| Formula | Symmetry | Theory | Result |
|---|---|---|---|
| Pd₃RhSc₄ | #123 | r2SCAN | unscreened plasma energy ħω_pl 5.9 eV; root mean square electron velocity on the Fermi surface 0.62 ×10⁶ m/s; spin-summed Fermi-level DOS 0.61 per eV per atom; Eliashberg coupling constant λ 0.35; λ_tr 0.41; phonon energy at which the cumulative transport electron-phonon coupling reaches half its total 9.6 meV |
| AlPtTm | #62 | r2SCAN | unscreened plasma energy ħω_pl 3.8 eV; root mean square electron velocity on the Fermi surface 0.51 ×10⁶ m/s; spin-summed Fermi-level DOS 0.40 per eV per atom; Eliashberg coupling constant λ 0.35; λ_tr 0.34; phonon energy at which the cumulative transport electron-phonon coupling reaches half its total 11 meV |
| CuLaCaSi₃ | #69 | r2SCAN | unscreened plasma energy ħω_pl 3.2 eV; root mean square electron velocity on the Fermi surface 0.45 ×10⁶ m/s; spin-summed Fermi-level DOS 0.40 per eV per atom; Eliashberg coupling constant λ 0.41; λ_tr 0.41; phonon energy at which the cumulative transport electron-phonon coupling reaches half its total 19 meV |
| Sc₄As₃S | #65 | r2SCAN | unscreened plasma energy ħω_pl 3.9 eV; root mean square electron velocity on the Fermi surface 0.70 ×10⁶ m/s; spin-summed Fermi-level DOS 0.24 per eV per atom; Eliashberg coupling constant λ 0.19; λ_tr 0.24; phonon energy at which the cumulative transport electron-phonon coupling reaches half its total 28 meV |
| Fe3Sn4 | C2/m | PBEsol | plasma energy ħω_p per spin 1.8 eV; density of states at the Fermi level per spin 0.35 per eV per atom; λ_e-ph (spin-up and spin-down carriers, each) 0.39; λ_tr (each spin) 0.39 |
| Ti₆O | #163 | r2SCAN | plasma energy ħω_p along a 2.1 eV; Drude plasma energy ħω_p in the c direction 2.2 eV |
| Sc3Mg4Al | Immm | r2SCAN | plasma energy ħω_p along a 3.6 eV; b-axis plasma energy 3.4 eV; Drude plasma energy ħω_p in the c direction 2.8 eV |
| MAX-phase InZr₂N | - | r2SCAN | plasma energy ħω_p along a 3.8 eV; Drude plasma energy ħω_p in the c direction 3.6 eV |
| Zn₂ZrGe₂ | #63 | r2SCAN | unscreened plasma energy ħω_pl 3.7 eV; root mean square electron velocity on the Fermi surface 0.54 ×10⁶ m/s; spin-summed Fermi-level DOS 0.30 per eV per atom; Eliashberg coupling constant λ 0.42; λ_tr 0.42; phonon energy at which the cumulative transport electron-phonon coupling reaches half its total 18 meV |
| Ba4RhAgZn2 | P-6m2 | r2SCAN | unscreened plasma energy ħω_pl 2.3 eV; root mean square electron velocity on the Fermi surface 0.38 ×10⁶ m/s; electron–phonon coupling-weighted log-average phonon energy ħω_log 7.0 meV; coupling-weighted RMS phonon energy 9.1 meV; electron-phonon coupling constant λ times mean square phonon energy 22 meV²; energy below which phonons contribute 50% of the EPC constant λ 7.3 meV |
| Ti3GaN | Cmcm | r2SCAN | unscreened plasma energy ħω_pl 3.7 eV; root mean square electron velocity on the Fermi surface 0.36 ×10⁶ m/s; spin-summed Fermi-level DOS 0.56 per eV per atom; Eliashberg coupling constant λ 0.37; λ_tr 0.40; phonon energy at which the cumulative transport electron-phonon coupling reaches half its total 29 meV |
| CrB-type RhTh | - | r2SCAN | unscreened plasma energy ħω_pl 5.5 eV; root mean square electron velocity on the Fermi surface 0.66 ×10⁶ m/s; electron–phonon coupling-weighted log-average phonon energy ħω_log 8.9 meV; coupling-weighted RMS phonon energy 11 meV; electron-phonon coupling constant λ times mean square phonon energy 41 meV²; energy below which phonons contribute 50% of the EPC constant λ 9.4 meV |